According to OFR2, Sc2HfN2 [Immm, No. 71] has a unit cell volume (Z = 2) of 137.5 Å³.